{"formula": "Cu2AlBSe4", "sg": "I-4, tetragonal", "xc": "r2SCAN", "rms displacement along one axis (B, 0 K) [pm]": 5.9, "rms displacement along one axis (B, 300 K) [pm]": 8.7, "rms displacement along one axis (Al, 0 K) [pm]": 5.1, "rms displacement along one axis (Al, 300 K) [pm]": 8.8, "rms displacement along one axis (Cu, 0 K) [pm]": 5.1, "rms displacement along one axis (Cu, 300 K) [pm]": 11.6}
{"formula": "NaSmTe2", "sg": "R-3m", "xc": "r2SCAN", "rms displacement along one axis (Na, 0 K) [pm]": 7.8, "rms displacement along one axis (Na, 300 K) [pm]": 15.9, "rms displacement along one axis (Te, 0 K) [pm]": 4.1, "rms displacement along one axis (Te, 300 K) [pm]": 10.9, "rms displacement along one axis (Sm, 0 K) [pm]": 3.9, "rms displacement along one axis (Sm, 300 K) [pm]": 11.1}
{"formula": "rock-salt CdS", "xc": "r2SCAN", "rms displacement along one axis (S, 0 K) [pm]": 5.7, "rms displacement along one axis (S, 300 K) [pm]": 11.1, "rms displacement along one axis (Cd, 0 K) [pm]": 4.3, "rms displacement along one axis (Cd, 300 K) [pm]": 10.5}
{"formula": "ZnAlON", "sg": "Pmc21", "xc": "r2SCAN", "rms displacement along one axis (N, 0 K) [pm]": 5.0, "rms displacement along one axis (N, 300 K) [pm]": 6.7, "rms displacement along one axis (O, 0 K) [pm]": 5.1, "rms displacement along one axis (O, 300 K) [pm]": 6.9, "rms displacement along one axis (Al, 0 K) [pm]": 4.2, "rms displacement along one axis (Al, 300 K) [pm]": 6.1}
{"formula": "wurtzite-derived MgGeN2", "xc": "r2SCAN", "rms displacement along one axis (N, 0 K) [pm]": 5.0, "rms displacement along one axis (N, 300 K) [pm]": 6.5, "rms displacement along one axis (Mg, 0 K) [pm]": 4.9, "rms displacement along one axis (Mg, 300 K) [pm]": 7.0, "rms displacement along one axis (Ge, 0 K) [pm]": 3.3, "rms displacement along one axis (Ge, 300 K) [pm]": 5.4}